Computed values

compound; space group; system; method; computed bandgap [eV]; experimental value
ordered CsMg0.5Zn0.5AgS2; C222, #21; -; LDA; 1.98; -
ordered LiGa0.5Al0.5Se0.75S1.25; P1, #1; -; ωB97X; 8.82; -
AlSb0.255P0.745; F-43m; random alloy; HSE06; 1.72; -
barium hafnium sulfide; R-3c, #167; (10-10) facet, t_film = 8.1 Å; HSE06; 2.86; -
(LuxIn1−x)2Si2O7 (x = 0.25); C2/m, #12; random mixed crystal; HSE06; 5.01; -
SrCd2Cl6; P-31m, #162; -; HSE06; 5.30; -
IrNi3Ru6Al2; P3m1; -; r²SCAN; 0.00; -
GeSbSe3; R-3, #148; under uniaxial strain of +1% in the [1-100] direction; HSE06+D3(BJ); 0.35; -
Sr3Ge2O7; I4/mmm, #139; -; HSE06; 3.33; -
ordered AgCl0.75Br0.25; I-42m, #121; -; r²SCAN; 1.62; -
Ca5In2Sb6; Pbam; -; HSE06; 0.63; optical gap 0.64 eV (Ca5Ga2As6 type, optical absorption)
MgTixGe1−xO3 (x = 0.125); R-3, #148; random mixed crystal; HSE06; 5.54; -
Sc2InAl3N6; P-3m1, #164; +1.6% biaxial strain parallel to (0001); SCAN0; 3.41; -
Zr2TiN3; Immm, #71; -; r²SCAN; 0.00; -
Rb2HgNp2Se6; C2/m, #12; -; HSE06; 1.99; -
CrFe3Ir12; P4/mmm, #123; -; HSE06; 0.00; -